Calculated properties

crystal, space group, theory, calculated E_gap [eV]
rhombohedral Bi1 Se3 Si1, "R-3, #148", HSE06+D3, 1.14